With HSE06, we obtain for trigonal NiSnTeO6 (P-31c, #163) an electronic permittivity of 4.22, a refractive index of 2.05, a birefringence of 0.080, a reflectance below the gap of 0.119 and an electronic polarisability of 12.2 Å³ per formula unit.
Calculations on FeOCl-type TiNBr with HSE06 yield an electronic permittivity of 6.68, a refractive index of 2.58, a birefringence of 0.795, a reflectance below the gap of 0.195 and an electronic polarisability of 8.54 Å³ per formula unit.
Calculations on trigonal CaAg2S2 (P-3m1, #164) with r²SCAN yield an electronic permittivity of 6.46, an ionic permittivity of 8.06, a refractive index of 2.54, a birefringence of 0.084, a reflectance below the gap of 0.189 and an electronic polarisability of 16.0 Å³ per formula unit.
Calculations on monoclinic Sr2VS4 (P21/m, #11) with r²SCAN+rVV10 and HSE06 yield an electronic permittivity of 5.30, a refractive index of 2.30, a birefringence of 0.162, a reflectance below the gap of 0.156, an electronic polarisability of 24.3 Å³ per formula unit and a highest polar longitudinal frequency of 501 cm-1.
With HSE06, we obtain for tetragonal CsAuO (I4/mmm, #139) an electronic permittivity of 3.68, a refractive index of 1.92, a birefringence of 0.193, a reflectance below the gap of 0.099 and an electronic polarisability of 8.79 Å³ per formula unit.
With r²SCAN and r²SCAN+rVV10, we obtain for orthorhombic BaCaMgP2 (Cmc21, #36) an electronic permittivity of 7.49, an ionic permittivity of 8.97, a refractive index of 2.74, a birefringence of 0.035, a reflectance below the gap of 0.216 and an electronic polarisability of 21.4 Å³ per formula unit.
With r²SCAN+U and HSE06, we obtain for monoclinic KLiMnO2 (C2/m, #12) an electronic permittivity of 3.17, an ionic permittivity of 6.29, a refractive index of 1.78, a birefringence of 0.057, a reflectance below the gap of 0.079 and an electronic polarisability of 6.72 Å³ per formula unit.
With HSE06, we obtain for Ba4Nb2TeO12 (R3m) an electronic permittivity of 4.13, a refractive index of 2.03, a birefringence of 0.111, a reflectance below the gap of 0.116 and an electronic polarisability of 33.5 Å³ per formula unit.